AlB2-type HfB2 (P6/mmm): theory against experiment

Heat capacity at 300 K. Measurements give 49.44 J/(mol K) (heat capacity, 295.76 K, zone-refined sample). Calculations give 48.9 J/(K mol HfB2) with DFT (r2SCAN), 49.14 J/(K mol HfB2) with DFT-PBE, 47.85 J/(K mol HfB2) with DFT (LDA), 48.3 J/(K mol HfB2) with DFT-PBEsol, 50.58 J/(K mol HfB2) with PET-OMAD-S (machine-learned potential) and 48.9 J/(K mol HfB2) with PBEsol, quasi-harmonic to first order, at constant pressure.

Band gap. In the lab it is 0 eV (a metal, no gap). Calculations give 0.00 eV with v2-sregTM, 0.00 eV with DFT (LDA), 0.00 eV with OFR2, 0.00 eV with r2SCAN+SOC, 0.00 eV with r2SCAN-L, 0.00 eV with DFT (r2SCAN), 0.00 eV with PBE+U, 0.00 eV with mBEEF, 0.00 eV with HSE12s+SOC, 0.00 eV with MN12-SX, 0.00 eV with LDA (VWN), 0.00 eV with DFT-PBEsol, 0.00 eV with DFT-PBE and 0.00 eV with AM05.

Lattice thermal conductivity at 300 K. Measurements give 104 W/(m K) (thermal conductivity, ceramic, 298 K, hot pressed, 95% dense), 105 W/(m K) (thermal conductivity, 293 K) and 107 W/(m K) (thermal conductivity, ceramic, 298 K, reaction spark plasma sintered, 95.4% dense). Calculations give 100 W/(m K) with DFT (r2SCAN).